Calculated properties

Pt$_5$Ni in C2/m by r2SCAN with spin–orbit coupling → magnetic anisotropy constant 0.80 MJ/m³, magnetic anisotropy energy 0.44 meV per magnetic atom, magnetic anisotropy field 5.5 T, magnetic hardness parameter 2.73, bound on the energy product 27 kJ/m³, spin magnetisation 0.37 T
ErLa$_3$Cs$_4$S$_8$ in R$\bar{3}$m by r2SCAN+rVV10 → hole mass (in the ab plane) 1.2 m_e, hole mass (along c) 2.9 m_e